Mg₄TiN₄ in P1̄, #2, magnesium self-interstitial, in the growth that favours it most by r²SCAN with HSE06 band edges (remark: further charges may be stable) -> E_form (E_F at midgap) 2.44 eV
half-Heusler ScNiBi, nitrogen replacing bismuth, in the growth that favours it most by r²SCAN with HSE06 band edges (remark: further charges may be stable) -> E_form (E_F at midgap) 4.89 eV
ZnGa2SiAs4 in I-42m, Pm on Zn's site, in the growth that favours it most by r²SCAN with HSE06 band edges -> E_form (E_F at midgap) 2.77 eV
K2ZrSi3O9 in P63/m, K vacancy, in the growth that favours it most by r²SCAN with HSE06 band edges (remark: further charges may be stable) -> E_form (E_F at midgap) 0.12 eV
GaAlSb₂ in P4̄m2, #115, cobalt replacing gallium, in the growth that favours it most by r²SCAN+rVV10 with HSE06 band edges -> E_form (E_F at midgap) 1.55 eV
ZnS in P3m1, Cu on Zn's site, site 1b at 1/3 2/3 0.75, in the growth that favours it most by r²SCAN with HSE06 band edges (remark: further charges may be stable) -> E_form (E_F at midgap) 0.06 eV
LaAuO in P4/nmm, #129, chlorine replacing oxygen, in the growth that favours it most by r²SCAN with HSE06 band edges (remark: The perfect crystal gains by a distortion that a defect or a carrier set off in another calculation, so it is probably unstable at 0 K, and these numbers are for the undistorted form) -> E_form (E_F at midgap) 1.66 eV
RbNa₂TmF₆ in R3, #146, fluorine self-interstitial, in the growth that favours it most by r²SCAN with HSE06 band edges -> E_form (E_F at midgap) -0.84 eV